[DFT-r2SCAN] B5P2AsSb2 in P1, no. 1, P1 order with 67% unlike pairs: energy relative to the ordered C2 structure = 0.941 meV per atom